{"compound": "Mg5SiSb", "space_group": "P4/mmm", "method": "r2SCAN", "E_form [eV atom⁻¹]": -0.07}
{"compound": "CoPdGe2", "space_group": "Pmc21", "method": "r2SCAN", "minimum Co–Ge interatomic distance [angstrom]": 2.36, "minimum Pd–Ge interatomic distance [angstrom]": 2.45}
{"compound": "matlockite-type BaIF", "system": "temperature: 300 K", "method": "r2SCAN+rVV10", "median free path ℓ of the phonons that carry heat [nm]": 10, "median v_g of heat-carrying phonons [km s⁻¹]": 1.6, "median phonon scattering time for heat-carrying modes [ps]": 6.8}
{"compound": "BaLa3Mg10Si6", "space_group": "I4mm", "method": "r2SCAN", "ρ_calc [g cm⁻³]": 3.430, "mean nearest-neighbour (NN) spacing [angstrom]": 2.775, "cell length a [angstrom]": 6.299, "cell length c [angstrom]": 23.56, "average distance between La and its 12 nearest neighbours [angstrom]": 3.453, "average distance between Ba and its 12 nearest neighbours [angstrom]": 3.445}